DFT results

[r2SCAN] orthorhombic copper germanium selenide, (011) face, top layer half a plane of Cu, then Se and, on the other side, top layer half a plane of Cu, then Se and Cu: average surface energy of the two slab faces = 0.40 J m⁻², average of the principal surface stresses (mean of both faces, tension positive) = -0.1 N/m
[r2SCAN+rVV10] Cs3Rb2TlBr6 in C2/m: cell volume per atom = 42.6 Å^3/atom
[r2SCAN] Ca2B2O5 (calcium pyroborate) in P2_1/c, at 600 kelvin: median mean free path (MFP) of heat-conducting phonons = 8.5 nm, median vg of heat-carrying phonons = 3.2 km/s, median phonon lifetime (heat-carrying modes) = 2.5 ps
[r2SCAN] LaCoIn2 in Cmcm: principal component of the electric field gradient at the lanthanum site = 14.4 ×10²¹ V/m², electric field gradient asymmetry η at the lanthanum nucleus = 0.52, La NQCC (absolute value) = 71.6 MHz, highest pure quadrupole resonance frequency of lanthanum = 14.9 MHz, principal component of the electric field gradient at the cobalt site = 10.6 ×10²¹ V/m², electric field gradient asymmetry η at the cobalt nucleus = 0.24
[PBEsol] NiAg2Mn2O6 in R3: cell volume per atom = 11.1 Å^3/atom
[r2SCAN+rVV10] hexagonal AuSn(10-11)/tetragonal niobium arsenide (001), lattice match 3: shortest interfacial contact distance = 2.82 Å
[r2SCAN] Y3Au4Zn2 in Amm2: absorption cross section per unit volume of a small sphere in water from 400 to 700 nm = 21 μm²/μm³, absorption cross section per unit volume of a small sphere in water from 700 to 1350 nm = 6.5 μm²/μm³
[r2SCAN] Pd2PuO6 in P-31m: electron density-of-states effective mass = 11 mₑ, effective density of states at the conduction band edge at 300 K = 9.4e+20 per cm³, energy offset of the next same-spin conduction band = 0.24 eV, valence-band hole effective mass = 8.5 mₑ, m*_DOS,h = 7.1 mₑ, valence band effective density of states Nv at 300 K = 4.7e+20 per cm³